Compound, Symmetry, System, Method, Change in total magnetic moment [μ_B]
SiB3, Imma, "neutral vacant Si site, Wyckoff position 8h (0, 0.15, 0.0), in the Si-rich limit", DFT-r2SCAN, 0.0